Computed values

When Ac₂Pu₂O₇ in Fd-3m is calculated with r2SCAN+U, the magnetization is 0.51 T.
When Na₃Ca₂TaO₆ in Fddd is calculated with HSE06, the calculated minimum direct band gap is 5.98 eV, the calculated energy gap including spin-orbit interaction is 5.92 eV and the calculated smallest direct gap including spin–orbit coupling (SOC) is 5.93 eV.